First-principles data

## ZrNbSi₂ (P-6m2, #187), at a pressure of 5 GPa
PBEsol+DMFT results
Sommerfeld coefficient γ: 4.936 mJ/(mol K²)

## RuNi₈ (I4/mmm, #139)
PBEsol+DMFT results
Sommerfeld coefficient γ: 86.733 mJ/(mol K²)

## Cr₆InP (Pm-3, #200)
PBEsol+DMFT results
Sommerfeld coefficient γ: 15.392 mJ/(mol K²)

## TiAl3-type VPt₃
PBEsol+DMFT results
Sommerfeld coefficient γ: 17.344 mJ/(mol K²)

## Pt₂NiPdS₈ (P-1, #2)
PBEsol+DMFT results
Sommerfeld coefficient γ: 9.07 mJ/(mol K²)

## VSnS₃Se (Ima2, #46), +2% equibiaxial strain in (001)
PBEsol+DMFT results
Sommerfeld coefficient γ: 26.298 mJ/(mol K²)

## Nb₂Mn (P-3m1, #164)
PBEsol+DMFT results
Sommerfeld coefficient γ: 6.078 mJ/(mol K²)

## ZrV3P2 (I4mm)
PBEsol+DMFT results
Sommerfeld coefficient γ: 16.686 mJ/(mol K²)

## ZrTi₂O (Cmmm, #65)
PBEsol+DMFT results
Sommerfeld coefficient γ: 7.764 mJ/(mol K²)

## Mn4CoGa (C2/m)
PBEsol+DMFT results
Sommerfeld coefficient γ: 65.10 mJ/(mol K²)

## Sc₄Ru₃Rh (Fmmm, #69)
PBEsol+DMFT results
Sommerfeld coefficient γ: 10.968 mJ/(mol K²)

## ScMo2Al4 (I4/mmm)
PBEsol+DMFT results
Sommerfeld coefficient γ: 9.121 mJ/(mol K²)

## SnV3CGe3 (P3m1), on the lattice of SnSi3CGe3
PBEsol+DMFT results
Sommerfeld coefficient γ: 59.144 mJ/(mol K²)

## SrMg₂Rh₄Si₄ (I-42m, #121), at a pressure of 5 GPa
PBEsol+DMFT results
Sommerfeld coefficient γ: 10.35 mJ/(mol K²)

## Nb₂CSe₂ (R-3m, #166)
PBEsol+DMFT results
Sommerfeld coefficient γ: 2.840 mJ/(mol K²)

## Cr₁₃Sn₃ (Pm-3m, #221)
PBEsol+DMFT results
Sommerfeld coefficient γ: 102.40 mJ/(mol K²)

## Mo₃B₄ (Immm, #71)
PBEsol+DMFT results
Sommerfeld coefficient γ: 8.400 mJ/(mol K²)

## Fe2B (I4/mcm)
PBEsol+DMFT results
Sommerfeld coefficient γ: 35.40 mJ/(mol K²)
lab value: Sommerfeld coefficient = 10.641 mJ/(mol K²)

## RuOCl₂ (Immm, #71), at a pressure of 4 GPa
PBEsol+DMFT results
Sommerfeld coefficient γ: 2.908 mJ/(mol K²)

## AuVS₂ (R-3m, #166), at a pressure of 5 GPa
PBEsol+DMFT results
Sommerfeld coefficient γ: 6.240 mJ/(mol K²)

## Co₆Al (R-3, #148), at a pressure of 1.5 GPa
PBEsol+DMFT results
Sommerfeld coefficient γ: 232.12 mJ/(mol K²)

## TiAl12 (Im-3), (001) surface, 3.8 Å film
PBEsol+DMFT results
Sommerfeld coefficient γ: 40.13 mJ/(mol K²)

## Ca₄Ni₄Cd (C2/m, #12)
PBEsol+DMFT results
Sommerfeld coefficient γ: 13.122 mJ/(mol K²)

## Nb₃Au (Cmmm, #65)
PBEsol+DMFT results
Sommerfeld coefficient γ: 7.600 mJ/(mol K²)
lab value: Nb3Au (A15, Pm-3n): Sommerfeld coefficient = 22.84 mJ/(mol K²)

## FeAl (Pm-3m), +1% uniaxial strain along [110]
PBEsol+DMFT results
Sommerfeld coefficient γ: 11.694 mJ/(mol K²)

## Sc₂NbZn (P4/mmm, #123)
PBEsol+DMFT results
Sommerfeld coefficient γ: 9.224 mJ/(mol K²)

## MoCo₃Ni₄ (I4/mmm, #139)
PBEsol+DMFT results
Sommerfeld coefficient γ: 87.60 mJ/(mol K²)

## HfNbO₄ (C2/m, #12)
PBEsol+DMFT results
Sommerfeld coefficient γ: 5.700 mJ/(mol K²)

## TiS (P-6m2, #187)
PBEsol+DMFT results
Sommerfeld coefficient γ: 0.802 mJ/(mol K²)

## Y₃Ru₄Sb (C2/m, #12)
PBEsol+DMFT results
Sommerfeld coefficient γ: 11.072 mJ/(mol K²)

## VFe5Al4 (P4/mmm)
PBEsol+DMFT results
Sommerfeld coefficient γ: 40.75 mJ/(mol K²)

## Ba2IrPdO6 (Fm-3m), on the lattice of Ba2IrNiO6
PBEsol+DMFT results
Sommerfeld coefficient γ: 46.10 mJ/(mol K²)